Calculated properties

| formula | space group | case | method | remark | result |
|---|---|---|---|---|---|
| tetragonal Pb2MgCrO6 (lead magnesium chromium oxide) | I4/m, No. 87 | - | r²SCAN | - | lowest ω_opt(Γ) (< 0 if imaginary) -75.72 cm⁻¹ |
| monoclinic LiH3NBr | P21, No. 4 | - | OFR2 | doubtful: it includes the strain energy of another functional's geometry | formation energy per atom -0.84 eV per atom |
| tetragonal TaMoC (tantalum molybdenum carbide) | P4/nmm, No. 129 | (1 1 0) face, TaMoC-terminated, with TaMoC beneath | r²SCAN | - | electron work function 4.43 eV |
| SrY2BiSe6 | P21/c | - | r²SCAN | - | formation energy per atom -1.64 eV per atom |